Computed values

At the DFT-r2SCAN level, CaPdSeO$_{6}$ [#149] (absolute temperature 600 K) shows a median speed (heat carriers along the worst direction) of 1.9 km/s and a median lifetime (heat carriers along the worst direction) of 6.5 ps.
According to r²SCAN+rVV10, RhTeCl [#12] (absolute temperature 300 K) has a median speed (heat carriers along the best direction) of 1.8 km/s and a median lifetime (heat carriers along the best direction) of 16 ps.
At the DFT-r2SCAN level, Rh$_{2}$(SeO$_{3}$)$_{3}$ [#176] (absolute temperature 600 K) shows a median speed (heat carriers along the worst direction) of 1.5 km/s and a median lifetime (heat carriers along the worst direction) of 18 ps.
According to r²SCAN+U, R-MnO$_{2}$ (absolute temperature 300 K) has a median speed (heat carriers along the worst direction) of 2.8 km/s and a median lifetime (heat carriers along the worst direction) of 34 ps.
According to DFT-r2SCAN, MnInHfS$_{3}$ [#63] (absolute temperature 300 K) has a median speed (heat carriers along the worst direction) of 1.2 km/s and a median lifetime (heat carriers along the worst direction) of 22 ps.
At the DFT-r2SCAN level, BaCuTe2O7 [Ama2] (at 300 K) shows a median speed (heat carriers along the best direction) of 2.2 km/s and a median lifetime (heat carriers along the best direction) of 9.7 ps.
At the DFT-r2SCAN level, NiC2N4H2 [Pnnm] (at 300 K) shows a median speed (heat carriers) of 3.6 km/s.
According to r²SCAN+rVV10, tsumoite (BiTe) (absolute temperature 300 K) has a median speed (heat carriers along the worst direction) of 0.68 km/s and a median lifetime (heat carriers along the worst direction) of 36 ps.
According to r²SCAN+U, V(PO$_{4}$)F [#15] (absolute temperature 300 K) has a median speed (heat carriers along the worst direction) of 2.1 km/s and a median lifetime (heat carriers along the worst direction) of 6.9 ps.
According to r²SCAN+rVV10, P$_{2}$S$_{3}$ [#31] (absolute temperature 600 K) has a median speed (heat carriers along the worst direction) of 1.7 km/s and a median lifetime (heat carriers along the worst direction) of 4.8 ps.
At the DFT-r2SCAN level, LiTaO$_{3}$ [#2] (absolute temperature 300 K) shows a median speed (heat carriers along the worst direction) of 2.1 km/s and a median lifetime (heat carriers along the worst direction) of 9.5 ps.
At the DFT-r2SCAN level, NdYbS$_{3}$ [#63] (absolute temperature 600 K) shows a median speed (heat carriers along the worst direction) of 1.2 km/s and a median lifetime (heat carriers along the worst direction) of 3.2 ps.